SnO₂-Ga₂O₃-ZnO glass (16.9 mol% ZnO and 12.4 mol% Ga₂O₃, balance SnO₂); r2SCAN with HSE06's shift (remark: a learned potential made the glass); theoretical E_Tauc 2.337 eV; refractive index n at λ = 633 nm 2.054
intermetallic PdSn₂ (space group #140); r²SCAN; density of states within about 0.2 eV of the Fermi energy 0.390 states/eV per atom